First-principles data

compound; symmetry; functional; theoretical band gap [eV]
tetragonal Co₂CaGe₂; I4/mmm; HSE06; 0.00